Simulation summary

When LiZnAlP$_2$ [I2$_1$2$_1$2$_1$] is calculated with r²SCANh, the net magnetization is 0.00 μB/atom.
We ran optPBE-vdW on Ru2Co [P63/mmc] and found that its volume is 13.0 Å³/atom.
When Sr$_3$Pt$_7$Zn$_2$ [R$\bar{3}$m] is calculated with DFT-r2SCAN, the hyperbolic spectral bandwidth Δ(ħω) is 0.00 eV and the interband ε$_2$ averaged over 800–2500 nm is 38.
When a neutral Sr vacancy in Sr4P2Se [Fd-3m] (Sr-rich) is calculated with r²SCAN+rVV10, the formation energy E$_f$ is 5.10 eV.
We ran DFT-r2SCAN on PuFe2Si2 [C2/m] and found that its volume is 15.8 Å³/atom.
We ran DFT-PBEsol on MgAgCl$_3$ [R$\bar{3}$] and found that its volume is 21.5 Å³/atom.
We ran PBE0 on Cd$_5$Zn$_{22}$O$_{27}$ [Imm2] and found that its calculated band gap is 2.48 eV.
When the Si$_3$Ge(110) [diamond structure (100)]/ZnSnP$_2$(100) heterojunction is calculated with r²SCAN+rVV10 with HSE06 band edges (remark: not checked against measurements), the valence band discontinuity ΔE$_v$ (positive if higher in Si$_3$Ge) is -0.02 eV and the conduction band discontinuity ΔE$_c$ (positive if higher in Si$_3$Ge) is -0.91 eV.
We ran DFT-r2SCAN on Hf$_7$SiO$_{16}$ [P1] and found that its volume is 11.2 Å³/atom.
When Ti$_2$MoTl [P4/mmm] is calculated with DFT-r2SCAN, the volume is 17.6 Å³/atom.
When ordered CaSe$_{0.8}$S$_{0.2}$ [Immm] (at 600 kelvin) is calculated with r²SCAN+rVV10, the intragrain lattice thermal conductivity along a for a grain size of 100 nm is 3.8 W m-1 K-1, the grain-interior phonon thermal conductivity parallel to b at 100 nm grain size is 4.0 W m-1 K-1 and the lattice thermal conductivity κ$_L$ of an individual 100 nm crystallite along the c axis is 2.7 W m-1 K-1.
We ran DFT-r2SCAN on PtCuAl$_3$ [Imm2] and found that its volumetric mass density is 7.908 g/cc, its mean nearest-neighbour distance is 2.600 Å, its a-axis length is 3.108 Å, its b lattice parameter is 3.411 Å, its unit-cell edge length c is 13.45 Å and its ⟨d⟩ from the Pt site to its 14 NNs is 2.853 Å.
When Ac2NpPuN6 [P21/c] is calculated with DFT-r2SCAN, the calculated min. direct gap is 0.84 eV and the calculated E$_g$ (with SOC) is 0.43 eV.
We ran DFT-HSE06 on the (001) facet of CaMgSi [Pnma] (terminated by Ca over Si, from the bulk band edges) and found that its surface electron affinity χ is 2.20 eV.
When IrRhPt$_{10}$ [C2/m] ((001) biaxial strain, ε = +3%) is calculated with DFT-PBEsol, the DOS near E$_F$ (about ±0.4 eV) is 1.531 states/eV per atom and the average of the two in-plane principal stresses (tension taken as positive) is 7.361 GPa.
We ran WC on La$_2$FeZnO$_6$ [R$\bar{3}$] (remark: doubtful: the result may owe much to the strain of another method's geometry) and found that its DOS near E$_F$ (about ±0.4 eV) is 0.419 states/eV per atom, its spin polarisation near the Fermi level is -83.13 % and its maximum spin magnetic moment on a single atom is 1.805 Bohr magnetons.
We ran DFT-r2SCAN on Ti$_3$NbIr [P$\bar{1}$] and found that its mean Bader basin volume V$_{Bader}$ of Ti is 11.8 Å3, its mean Bader basin volume V$_{Bader}$ of Nb is 19.7 Å3 and its mean Bader basin volume V$_{Bader}$ of Ir is 25.6 Å3.
We ran mBEEF on CdSnBr6 [R-3] and found that its directionally averaged hole effective mass (harmonic mean) is 0.974 m_0 and its median photon energy hν for optical transitions is 6.443 eV.
We ran r²SCAN+rVV10 on Sr$_3$Te$_2$S [P$\bar{3}$m1] and found that its Pugh's ratio B/G is 1.57, its v$_l$ is 4.10 km s⁻¹, its speed of sound (transverse waves) is 2.41 km s⁻¹, its average sound speed v$_{avg}$ is 2.67 km s⁻¹, its characteristic Debye temperature Θ is 246 K and its κ$_L$,min is 0.48 W m-1 K-1.
When ZrSnO$_4$ [P2/c] is calculated with r²SCAN+rVV10, the B$_0$ is 179 GPa.
When the (0001) facet of Mg$_2$PtGe [P6$_3$/mmc] is calculated with RPBE, the RPBE adsorption energy of N is 0.01 eV.
When RhPd$_2$Pt$_9$ [P4/mmm] is calculated with DFT-r2SCAN, the rhodium electric field gradient (V$_{zz}$) is -0.75 ×10²¹ V/m², the EFG asymmetry parameter η at the Rh site is 0.00, the palladium electric field gradient (V$_{zz}$) is -0.52 ×10²¹ V/m², the EFG asymmetry parameter η at the Pd site is 0.00, the Pd quadrupolar coupling constant C$_Q$ (absolute value) is 8.26 MHz and the highest Pd NQR frequency is 2.48 MHz.
When KMgInBr$_6$ [P$\bar{3}$1c] is calculated with r²SCAN+rVV10 shifted to the HSE06 gap, the ordinary refractive index at 589 nm is 1.86 and the c-axis refractive index at 589 nm is 1.83.
We ran DFT-r2SCAN on the (100) facet of tetragonal Ru$_2$Ge$_3$ (terminated by half a plane of Ge over Ge and 2 Ru) and found that its electron work function is 4.79 eV.
We ran DFT (LDA) on ThCoNiGa$_2$ [P4/nmm] and found that its net magnetization is 0.00 μB/atom.
We ran PBEsol+U on BaV3(BO3)4 [P1] (remark: signs depend on the cell's orientation) and found that its e$_{11}$ is -0.46 C/m², its e$_{12}$ is -0.53 C/m², its e$_{13}$ is -0.44 C/m², its e$_{14}$ is 0.03 C/m², its e$_{15}$ is 0.16 C/m² and its e$_{16}$ is -0.32 C/m².
We ran DFT-r2SCAN on ZrPtO4 [I41md] and found that its softest optical mode frequency at q = 0 (negative if unstable) is 92.61 cm^-1.
We ran DFT-r2SCAN on Mg$_2$Fe$_3$Sb [R$\bar{3}$m] and found that its calculated band gap is 0.00 eV.
We ran DFT-r2SCAN on Ba2Si3O8 [P21] (remark: signs depend on the cell's orientation) and found that its clamped-ion electro-optic coefficient r$_{22}$ is -0.08 pm/V, its clamped-ion electro-optic coefficient r$_{63}$ is 0.01 pm/V, its clamped-ion electro-optic coefficient r$_{43}$ is 0.04 pm/V, its clamped-ion electro-optic coefficient r$_{41}$ is 0.01 pm/V, its clamped-ion electro-optic coefficient r$_{12}$ is 0.01 pm/V and its clamped-ion electro-optic coefficient r$_{61}$ is 0.01 pm/V.
When Mg$_2$TiRh$_4$Ge [P4/mmm] is calculated with DFT-r2SCAN, the Ge 4p orbital occupancy per atom is 3.0 and the barycentre of the filled part of the Ge 4p band referenced to the Fermi energy is -4.67 eV.
When Y$_{12}$Fe$_6$Ga [Im$\bar{3}$] is calculated with r²SCAN with spin–orbit coupling, the orbital moment of Y for a-axis magnetisation is -0.003 Bohr magnetons and the orbital moment of Fe for a-axis magnetisation is 0.040 Bohr magnetons.
When Cu$_2$ZrTeSe$_2$ [C2/m] is calculated with DFT-r2SCAN, the elastic constant C$_{11}$ is 86.8 GPa, the elastic constant C$_{12}$ is 30.0 GPa, the elastic constant C$_{13}$ is 26.8 GPa, the elastic constant C$_{22}$ is 101 GPa, the elastic constant C$_{23}$ is 27.7 GPa and the elastic constant C$_{33}$ is 55.0 GPa.